Calculated properties

formula; space group; case; theory; V/N [Å³/atom]
Cu3SF; P31c, trigonal; -; HSE06+D3; 14.1
InAlS3; R3m; +0.75% biaxial strain in the (0001) plane; r2SCAN+D3(BJ); 21.9
ordered Mg0.5Cd0.5S; P-4m2, tetragonal; -; LDA; 23.4
LaPdCuSn2; P4/nmm; -; r²SCAN; 22.1